Simulation summary

compound & space group & theory & result \\
\hline
hexagonal Y$_4$InSnC$_2$ & P$\bar{6}$m2 & DFT (r2SCAN) & field gradient Vzz (In) -34.8 ×10²¹ V/m²; field gradient's asymmetry (In) 0.00; quadrupole coupling size (In) 650 MHz; highest NQR line (In) 108 MHz; field gradient Vzz (Sn) -41.3 ×10²¹ V/m²; field gradient's asymmetry (Sn) 0.00 \\
tetragonal CdTe & I4/m & r2SCAN+rVV10 & field gradient Vzz (Cd) 10.1 ×10²¹ V/m²; field gradient's asymmetry (Cd) 0.16; field gradient Vzz (Te) -10.7 ×10²¹ V/m²; field gradient's asymmetry (Te) 0.81 \\
BaZnIn2Sn & I4mm & DFT (r2SCAN) & field gradient Vzz (Sn) -2.01 ×10²¹ V/m²; field gradient's asymmetry (Sn) 0.00 \\
Hf6C4As & Cmcm & DFT (r2SCAN) & field gradient Vzz (As) -8.93 ×10²¹ V/m²; field gradient's asymmetry (As) 0.58; quadrupole coupling size (As) 67.2 MHz; highest NQR line (As) 35.4 MHz \\
In2ZrNb2S6 & R32 & r2SCAN+rVV10 & field gradient Vzz (S) 2.48 ×10²¹ V/m²; field gradient's asymmetry (S) 0.69; quadrupole coupling size (S) 4.15 MHz; highest NQR line (S) 2.24 MHz \\
rhombohedral Zr$_2$CSb & R$\bar{3}$m & DFT (r2SCAN) & field gradient Vzz (Sb) -21.5 ×10²¹ V/m²; field gradient's asymmetry (Sb) 0.00; quadrupole coupling size (Sb) 282 MHz; highest NQR line (Sb) 84.7 MHz \\
orthorhombic Y$_5$ZnBi$_2$ & Pnma & r2SCAN+rVV10 & field gradient Vzz (Zn) 2.02 ×10²¹ V/m²; field gradient's asymmetry (Zn) 0.22; quadrupole coupling size (Zn) 5.95 MHz; highest NQR line (Zn) 1.77 MHz; field gradient Vzz (Bi) 10.1 ×10²¹ V/m²; field gradient's asymmetry (Bi) 0.78 \\
orthorhombic Ga$_5$As$_2$PS$_3$ & Pmm2 & DFT (r2SCAN) & field gradient Vzz (As) -1.99 ×10²¹ V/m²; field gradient's asymmetry (As) 0.76; quadrupole coupling size (As) 14.9 MHz; highest NQR line (As) 8.16 MHz; field gradient Vzz (P) 0.40 ×10²¹ V/m²; field gradient's asymmetry (P) 0.23 \\
monoclinic Sr$_2$AcPaAs$_4$ & P2/m & r2SCAN+rVV10 & field gradient Vzz (Ac) 11.3 ×10²¹ V/m²; field gradient's asymmetry (Ac) 0.78 \\
La2Ni3PdSi4 & P-4m2 & DFT (r2SCAN) & field gradient Vzz (La) 4.01 ×10²¹ V/m²; field gradient's asymmetry (La) 0.06; quadrupole coupling size (La) 20.0 MHz; highest NQR line (La) 4.28 MHz; field gradient Vzz (Pd) 0.54 ×10²¹ V/m²; field gradient's asymmetry (Pd) 0.00 \\
monoclinic SrP$_3$ & C2/m & DFT (r2SCAN) & field gradient Vzz (Sr) 3.82 ×10²¹ V/m²; field gradient's asymmetry (Sr) 0.85; quadrupole coupling size (Sr) 28.2 MHz; highest NQR line (Sr) 4.40 MHz \\
Ba3Ga3Ge2 & Cmcm & DFT (r2SCAN) & field gradient Vzz (Ge) -8.47 ×10²¹ V/m²; field gradient's asymmetry (Ge) 0.12; quadrupole coupling size (Ge) 40.2 MHz; highest NQR line (Ge) 6.68 MHz \\
rhombohedral BaSr$_2$Mg$_2$In$_2$ & R$\bar{3}$m & DFT (r2SCAN) & field gradient Vzz (In) 3.85 ×10²¹ V/m²; field gradient's asymmetry (In) 0.00; quadrupole coupling size (In) 71.9 MHz; highest NQR line (In) 12.0 MHz \\
tetragonal Sc$_2$AuAlC & P4/mmm & DFT (r2SCAN) & field gradient Vzz (Sc) -8.87 ×10²¹ V/m²; field gradient's asymmetry (Sc) 0.06; quadrupole coupling size (Sc) 47.2 MHz; highest NQR line (Sc) 10.1 MHz; field gradient Vzz (Al) -5.73 ×10²¹ V/m²; field gradient's asymmetry (Al) 0.00 \\
orthorhombic Sr$_2$Pb$_2$YCu$_3$O$_8$ & Pmna & r2SCAN+U & field gradient Vzz (Y) -2.46 ×10²¹ V/m²; field gradient's asymmetry (Y) 0.30 \\
Sc2Ru3Ga & R-3m & DFT (r2SCAN) & field gradient Vzz (Sc) -0.87 ×10²¹ V/m²; field gradient's asymmetry (Sc) 0.00; quadrupole coupling size (Sc) 4.60 MHz; highest NQR line (Sc) 0.987 MHz; field gradient Vzz (Ru) -7.38 ×10²¹ V/m²; field gradient's asymmetry (Ru) 0.71 \\
Ni4PtAl & C2/m & DFT (r2SCAN) & field gradient Vzz (Al) 0.84 ×10²¹ V/m²; field gradient's asymmetry (Al) 0.17; quadrupole coupling size (Al) 2.99 MHz; highest NQR line (Al) 0.892 MHz \\
rhombohedral BaCd(SeO$_4$)$_2$ & R$\bar{3}$ & DFT (r2SCAN) & field gradient Vzz (Ba) 0.59 ×10²¹ V/m²; field gradient's asymmetry (Ba) 0.00; quadrupole coupling size (Ba) 3.37 MHz; highest NQR line (Ba) 1.68 MHz; field gradient Vzz (Cd) -1.71 ×10²¹ V/m²; field gradient's asymmetry (Cd) 0.00 \\
AlBiY$_4$ & F-43m & DFT (r2SCAN) & field gradient Vzz (Al) 2.13 ×10²¹ V/m²; field gradient's asymmetry (Al) 0.00; quadrupole coupling size (Al) 7.54 MHz; highest NQR line (Al) 2.26 MHz; field gradient Vzz (Bi) -27.4 ×10²¹ V/m²; field gradient's asymmetry (Bi) 0.00 \\
tetragonal TaRu$_3$Ga$_2$ & P4/mmm & DFT (r2SCAN) & field gradient Vzz (Ta) 11.8 ×10²¹ V/m²; field gradient's asymmetry (Ta) 0.00; quadrupole coupling size (Ta) 907 MHz; highest NQR line (Ta) 194 MHz; field gradient Vzz (Ga) -0.88 ×10²¹ V/m²; field gradient's asymmetry (Ga) 0.00 \\
rhombohedral Hf$_3$NbC$_4$ & R$\bar{3}$m & DFT (r2SCAN) & field gradient Vzz (Nb) -2.96 ×10²¹ V/m²; field gradient's asymmetry (Nb) 0.00; quadrupole coupling size (Nb) 22.9 MHz; highest NQR line (Nb) 3.81 MHz \\
rhombohedral Tl$_5$BiF$_8$ & R$\bar{3}$m & DFT (r2SCAN) & field gradient Vzz (Bi) -4.28 ×10²¹ V/m²; field gradient's asymmetry (Bi) 0.00; quadrupole coupling size (Bi) 43.6 MHz; highest NQR line (Bi) 7.27 MHz \\
monoclinic Ca$_2$ScHfP$_4$ & P2/m & DFT (r2SCAN) & field gradient Vzz (Sc) 0.38 ×10²¹ V/m²; field gradient's asymmetry (Sc) 0.95; quadrupole coupling size (Sc) 2.00 MHz; highest NQR line (Sc) 0.388 MHz; field gradient Vzz (Hf) -3.08 ×10²¹ V/m²; field gradient's asymmetry (Hf) 0.73 \\
Sr2CuAsN & P21/m & DFT (r2SCAN) & field gradient Vzz (Cu) -7.24 ×10²¹ V/m²; field gradient's asymmetry (Cu) 0.17; quadrupole coupling size (Cu) 38.5 MHz; highest NQR line (Cu) 19.4 MHz; field gradient Vzz (As) 13.9 ×10²¹ V/m²; field gradient's asymmetry (As) 0.66 \\
tetragonal YZr$_2$Zn & P4mm & DFT (r2SCAN) & field gradient Vzz (Y) -4.72 ×10²¹ V/m²; field gradient's asymmetry (Y) 0.00; field gradient Vzz (Zn) -0.94 ×10²¹ V/m²; field gradient's asymmetry (Zn) 0.00; quadrupole coupling size (Zn) 2.76 MHz; highest NQR line (Zn) 0.829 MHz \\
tetragonal Fr$_3$SeF$_7$ & P4/mbm & DFT (r2SCAN) & field gradient Vzz (Se) -0.66 ×10²¹ V/m²; field gradient's asymmetry (Se) 0.79 \\
orthorhombic Y$_2$Ga$_2$Al & Immm & DFT (r2SCAN) & field gradient Vzz (Y) -0.65 ×10²¹ V/m²; field gradient's asymmetry (Y) 0.82; field gradient Vzz (Ga) -7.48 ×10²¹ V/m²; field gradient's asymmetry (Ga) 0.53; quadrupole coupling size (Ga) 30.9 MHz; highest NQR line (Ga) 16.2 MHz \\
monoclinic La$_3$RuPt & P2$_1$/c & DFT (r2SCAN) & field gradient Vzz (Ru) -10.5 ×10²¹ V/m²; field gradient's asymmetry (Ru) 0.83; quadrupole coupling size (Ru) 117 MHz; highest NQR line (Ru) 31.8 MHz \\
monoclinic Ge$_2$AsS$_2$ & C2/m & r2SCAN+rVV10 & field gradient Vzz (As) -7.45 ×10²¹ V/m²; field gradient's asymmetry (As) 0.73; quadrupole coupling size (As) 56.0 MHz; highest NQR line (As) 30.4 MHz \\
Laves phase CsBi$_2$ & Fd$\bar{3}$m & r2SCAN+rVV10 & field gradient Vzz (Cs) 0.00 ×10²¹ V/m²; field gradient Vzz (Bi) 59.2 ×10²¹ V/m²; field gradient's asymmetry (Bi) 0.00; quadrupole coupling size (Bi) 605 MHz; highest NQR line (Bi) 101 MHz \\
FrRaP & Pnma & r2SCAN+rVV10 & field gradient Vzz (Fr) 9.16 ×10²¹ V/m²; field gradient's asymmetry (Fr) 0.77; field gradient Vzz (Ra) 15.5 ×10²¹ V/m²; field gradient's asymmetry (Ra) 0.36; field gradient Vzz (P) 0.73 ×10²¹ V/m²; field gradient's asymmetry (P) 0.16 \\
LaY2Cu2Al7 & R-3m & DFT (r2SCAN) & field gradient Vzz (La) 6.10 ×10²¹ V/m²; field gradient's asymmetry (La) 0.00; quadrupole coupling size (La) 30.4 MHz; highest NQR line (La) 6.51 MHz; field gradient Vzz (Y) 0.61 ×10²¹ V/m²; field gradient's asymmetry (Y) 0.00 \\